cubic Ag3Sn2Ge3P6 (space group I-43m) by r²SCAN => unit cell volume (56 atoms) 1172 Å³